Simulation summary

| formula | space group | functional | remark | result |
|---|---|---|---|---|
| Cs2Ge2O3 | I213 | HSE06 hybrid DFT | - | magnetic moment 0.00 μB/formula unit |
| CoY3Li2C3 | P42/mmc | r2SCAN meta-GGA | - | magnetic moment 0.00 μB per formula unit |
| GeSi4 | I41/a | r2SCAN meta-GGA | - | net magnetic moment 0.00 μB per formula unit |
| CoIr2Fe | Pmmn | DFT (PBEsol) | doubtful; another spin order may be lower | net magnetic moment 2.39 μB/formula unit |
| potassium hexachlorotungstate(IV) | I4/mmm | r2SCAN+rVV10 | - | total magnetization 0.00 μB per formula unit |
| RuCrSr2O6 | P4/mmm | r2SCAN meta-GGA | - | total spin moment 0.00 μB per formula unit |
| W2Ti | P-3m1 | r2SCAN meta-GGA | the magnetic order is undecided | total spin moment per formula unit 0.00 μB |
| Hf2FeIn | P4/mmm | WC | - | total magnetization 0.64 μB per formula unit |
| AlAg6F12 | R-3 | r2SCAN meta-GGA | - | total magnetic moment per formula unit 3.00 μB |
| lutetium oxybromide | P4/nmm | r2SCAN+D4 | - | magnetic moment 0.00 μB per formula unit |
| Mn2NiRaO6 | Cmcm | r2SCAN meta-GGA | the magnetic order is undecided | magnetic moment 4.0 μB per formula unit |
| Li3AlAs2 | Ibam | r2SCAN meta-GGA | - | total spin moment 0.00 μB per formula unit |
| ytterbium nickel borocarbide | I4/mmm | r2SCAN meta-GGA | - | net moment per formula unit 0.00 μB |
| CaRh2O4 | Pnma | r2SCAN meta-GGA | - | total spin moment per formula unit 0.00 μB |
| Ti3MgLi2O8 | P213 | r2SCAN meta-GGA | - | magnetic moment per formula unit 0.00 μB |
| Co6SrAs4 | P-6m2 | r2SCAN meta-GGA | - | total magnetic moment 0.00 μB per formula unit |
| RhV | Pm-3m | HSE06 hybrid DFT | - | total magnetization 2.05 μB per formula unit |
| Sc8CuIn3 | P63mc | r2SCAN meta-GGA | - | total magnetization per formula unit 1.55 μB |
| InBaKTe2 | R3m | r2SCAN meta-GGA | - | magnetic moment 0.00 μB/formula unit |
| Ni2PSe | P-6m2 | DFT (PBE) | - | total magnetization 0.00 μB per formula unit |
| FeAl | Pm-3m | optB88-vdW | - | magnetic moment 0.7 μB/formula unit |
| Ga2CuPd4Mn | P4/mmm | r2SCAN meta-GGA | - | total magnetic moment 0.00 μB per formula unit |
| Co15Th2Li2 | R-3m | r2SCAN meta-GGA | - | magnetic moment per formula unit 23.39 μB |
| VPt2Sb3 | P63/mmc | r2SCAN+rVV10 | - | total spin moment 0.00 μB/formula unit |